DFT results

crystal	space group	functional	remark	result
V2CGe	P63/mmc	PBEsol	-	cell volume V (8 atoms) 92.26 Å³; volume per atom 11.53 Å³
Si2N2O	Cmc21	PET-OMat-S (machine-learned potential)	-	cell volume V (20 atoms) 243.1 Å³
LaAlN₂	#122	HSE06	-	cell volume V 223.8 Å³; number of atoms in the cell 16
ZnMnTe2	P312	SevenNet-l3i5 (machine-learned potential)	not the ground state	cell volume V 290.0 Å³; number of atoms in the cell 12
UCuGa	#194	MACE-MPA-0 (machine-learned potential)	-	cell volume V 106.2 Å³; number of formula units Z 2
rutile SnO₂	-	HSE06	-	cell volume V (Z = 2) 72.33 Å³; volume per atom 12.05 Å³
Ba₂InO₃Cl	#129	PBEsol	-	cell volume V (14 atoms) 263.9 Å³; volume per atom 18.85 Å³
C15 GdFe₂	-	PBE+D3	-	cell volume V (24 atoms) 368.2 Å³
TiWCu₄	#216	PET-OMat-S (machine-learned potential)	-	cell volume V 318.2 Å³; number of formula units Z 4
SnGeAs₂	#122	LDA	-	cell volume V 375.2 Å³; number of formula units Z 4; volume per atom 23.45 Å³
C15 Laves phase TaV₂	-	r²SCAN	-	cell volume V 358.0 Å³; number of formula units Z 8
Sr2ZrPbO6	P4/mbm	PBE	-	cell volume V 293.9 Å³; number of formula units Z 2
Mg₂AgAlSe₄	#121	PET-OMAD-S (machine-learned potential)	-	cell volume V 401.6 Å³; number of atoms in the cell 16
La₃Ir₂Ge₇	#65	r²SCAN	-	cell volume V (24 atoms) 508.3 Å³
CaH₂S₂	#164	rVV10	-	cell volume V (5 atoms) 95.60 Å³
Au₂HgSiSe₄	#121	r²SCAN	-	cell volume V 408.0 Å³; number of atoms in the cell 16